Calculated properties

Compound	Symmetry	Method	Result
ReTi₂B₂	P4/mbm	r²SCAN	occupation n_3d per Ti atom 2.8; occupied Ti 3d band centre relative to EF -2.37 eV; occupation n_5d per Re atom 5.9; occupied Re 5d band centre relative to EF -2.62 eV; occupation n_2p per B atom 2.7; occupied B 2p band centre relative to EF -3.36 eV
Ga₂AgMgBa	Imm2	r²SCAN	occupation n_5p per Ba atom 6.0; occupied Ba 5p band centre relative to EF -13.61 eV; occupation n_4d per Ag atom 9.8; occupied Ag 4d band centre relative to EF -5.15 eV; occupation n_4s per Ga atom 1.4; occupied Ga 4s band centre relative to EF -6.03 eV
C16H14N4O3S	P-1	r2SCAN+rVV10	occupation n_2p per C atom 2.7; normalized first moment of the occupied C 2p projected density of states about the VBM -5.36 eV; occupation n_1s per H atom 0.7; normalized first moment of the occupied H 1s projected density of states about the VBM -6.27 eV; occupation n_2p per O atom 4.3; normalized first moment of the occupied O 2p projected density of states about the VBM -4.43 eV
UGaI₆	C2/m	r2SCAN+rVV10	occupation n_4s per Ga atom 1.7; normalized first moment of the occupied Ga 4s projected density of states about the VBM -4.10 eV; occupation n_4p per Ga atom 1.4; occupation n_6d per U atom 2.5; occupation n_5f per U atom 2.9; normalized first moment of the occupied U 5f projected density of states about the VBM -1.03 eV
Au₅Cr	C2/m	r²SCAN	occupation n_3d per Cr atom 5.0; occupied Cr 3d band centre relative to EF -1.58 eV; occupation n_5d per Au atom 9.7; occupied Au 5d band centre relative to EF -4.52 eV
Sc4SnSe3	I4/mmm	r²SCAN	occupation n_4p per Se atom 4.8; occupied Se 4p band centre relative to EF -4.99 eV
C₆H₅BKN₃	P1̄	r2SCAN+rVV10	occupation n_3p per K atom 6.0; normalized first moment of the occupied K 3p projected density of states about the VBM -11.39 eV; occupation n_2p per B atom 2.2; normalized first moment of the occupied B 2p projected density of states about the VBM -5.31 eV; occupation n_2p per C atom 2.8; normalized first moment of the occupied C 2p projected density of states about the VBM -3.71 eV
Mn₁₀CuN₈	C2/m	r²SCAN	occupation n_3d per Cu atom 9.6; occupied Cu 3d band centre relative to EF -3.16 eV; occupation n_3d per Mn atom 5.3; occupied Mn 3d band centre relative to EF -3.73 eV; occupation n_2p per N atom 4.4; occupied N 2p band centre relative to EF -5.32 eV
HfCs₂Te₃O₁₂	R3̄m	r²SCAN	occupation n_5p per Te atom 1.2; normalized first moment of the occupied Te 5p projected density of states about the VBM -5.59 eV; occupation n_2p per O atom 5.0; normalized first moment of the occupied O 2p projected density of states about the VBM -2.20 eV
PbZn₂Cs₄Ge	Amm2	r²SCAN	occupation n_6p per Pb atom 4.0; normalized first moment of the occupied Pb 6p projected density of states about the VBM -1.03 eV; occupation n_4s per Ge atom 1.7; normalized first moment of the occupied Ge 4s projected density of states about the VBM -7.53 eV; occupation n_4p per Ge atom 4.0; normalized first moment of the occupied Ge 4p projected density of states about the VBM -1.27 eV
SnU₂Ba₃S₉	P3̄m1	r2SCAN+rVV10	occupation n_5p per Ba atom 6.0; normalized first moment of the occupied Ba 5p projected density of states about the VBM -14.19 eV; occupation n_6d per U atom 2.8; occupation n_5f per U atom 2.9; normalized first moment of the occupied U 5f projected density of states about the VBM -1.49 eV; occupation n_5s per Sn atom 1.4
CS₁₄	R3̄m	r2SCAN+rVV10	occupation n_2p per C atom 3.1; occupation n_3p per S atom 4.1; normalized first moment of the occupied S 3p projected density of states about the VBM -3.21 eV